{"compound": "Ni6Co2Cr", "space_group": "Fmmm, no. 69", "method": "r2SCAN", "shear modulus μ [GPa]": 107, "Young's modulus E [GPa]": 272, "negative ratio of transverse to axial strain": 0.27, "mass per unit volume [g/cm^3]": 8.93, "bulk modulus −V(∂P/∂V) [GPa]": 198, "Ranganathan–Ostoja-Starzewski anisotropy index": 1.1}